We ran DFT (LDA) on trigonal TiMoCN (P3m1, No. 156) (-0.5% uniaxial strain along [0001]) and found that its density of states within about 0.2 eV of the Fermi level is 0.879 states/eV per atom and its mean Fermi velocity is 2.606 10⁵ m/s.
We ran PET-MAD-S 1.6 (machine-learned potential) on trigonal Nb₅MoC₃As₃ (P3m1, No. 156) and found that its elastic constant C44 is 104.6 GPa, its Poisson's ratio (Hill average) is 0.296, its longitudinal speed of sound in a polycrystal is 6.358 km/s, its transverse speed of sound in a polycrystal is 3.424 km/s and its elastic Debye temperature is 471.2 K.
We ran DFT-PBEsol on vacancy-ordered double perovskite Cs₂TiCl₆ (+1.6% biaxial strain in the (001) plane) and found that its lowest optical phonon at the zone centre (negative if imaginary) is 44.22 cm⁻¹.
When orthorhombic Cs₂MgBr₄ (Pnma, No. 62) is calculated with DFT-HSE06, the calculated least direct gap is 5.44 eV.